Simulation summary

Cs$_{2}$CaSe$_{2}$ (Ibam) | r²SCAN+rVV10 | volume of the unit cell (Z = 4): 821.8 Å³
BiRuO$_{4}$ (P1) | HSE06 | cell volume (Z = 4): 301.0 Å³ | volume per atom: 12.54 Å³
CuZnSTe (R3m) | PBEsol | conventional cell volume (hexagonal axes): 257.7 Å³ | number of formula units Z: 3
LuWF6 (Fm-3m) | WC | cell volume (32 atoms): 575.6 Å³ | volume per atom: 17.99 Å³